Simulation summary

wurtzite gallium nitride (P6_3mc, #186); GFN1-xTB (tight binding); volume of the unit cell: 51.83 Å³; number of formula units Z: 2; volume per atom: 12.96 Å³
Ni3IrCu2 (Fddd); r²SCAN; volume of the conventional unit cell: 553.9 Å³; number of atoms in the cell: 48
RuPd3Co2 (P3m1, #156); PET-OMat-S (machine-learned potential); volume of the unit cell (6 atoms): 82.20 Å³
Hf3Si3N8 (R3, #146); GGA-PBEsol; unit-cell volume (hexagonal axes, Z = 3): 484.9 Å³; volume per atom: 11.54 Å³